DFT results

At the MS-B86bl level, Mg3Co4Si4 in I-43m shows a conventional cell volume of 323.3 Å³ and a number of atoms in the cell of 22.
According to DFT-PBEsol, Hf2TiC3 in Immm has a conventional cell volume of 138.0 Å³ and a number of formula units Z of 2.
According to DFT-r2SCAN, Ti2NbN3 in Pmmn has a conventional cell volume (Z = 2) of 119.3 Å³.
According to DFT-r2SCAN, Y4ScIn5 in P4/mmm has a conventional cell volume (10 atoms) of 256.2 Å³ and a volume per atom of 25.62 Å³.
According to DFT-PBEsol, Sr3Al2SnGe in Imm2 has a conventional cell volume of 408.6 Å³ and a number of atoms in the cell of 14.
According to r2SCAN+rVV10, TaNiTe2 in Pmna has a conventional cell volume (16 atoms) of 362.4 Å³ and a volume per atom of 22.65 Å³.
According to r2SCAN+rVV10, IrAsS3 in P63mc has a conventional cell volume of 183.4 Å³ and a number of formula units Z of 2.
At the r2SCAN+rVV10 level, TlBaMg2VO4(PO4)2 in P-3 shows a conventional cell volume of 484.1 Å³ and a number of atoms in the cell of 38.
At the DFT-r2SCAN level, LaSeS in C2/m shows a conventional cell volume (12 atoms) of 336.5 Å³ and a volume per atom of 28.04 Å³.
According to WC, TiZrMoSi6 in P2 has a conventional cell volume (Z = 1) of 130.5 Å³.
According to DFT-r2SCAN, Ba7Sr in Fm-3m has a conventional cell volume of 2097 Å³ and a number of formula units Z of 4.
According to r2SCAN+U+rVV10, Fe2PdCl6 in C2/c has a conventional cell volume (36 atoms) of 857.5 Å³.
At the r2SCAN+rVV10 level, PbHfO3 in Amm2 shows a conventional cell volume (10 atoms) of 141.9 Å³.
According to r2SCAN+rVV10, CsCdHfPSe2 in Cmcm has a conventional cell volume of 663.6 Å³, a number of formula units Z of 4 and a volume per atom of 27.65 Å³.
According to r2SCAN+SOC, Pb4MgS2Se3 in R-3m has a conventional cell volume (hexagonal axes, Z = 3) of 793.0 Å³.
According to DFT-r2SCAN, L12 TaRh3 in Pm-3m has a conventional cell volume (Z = 1) of 57.68 Å³.